Computed values

Ta2PtS5 in Cmcm by r2SCAN+rVV10 -> interlayer spacing in the crystal 6.21 Å, shortest distance between atoms in adjacent layers 3.54 Å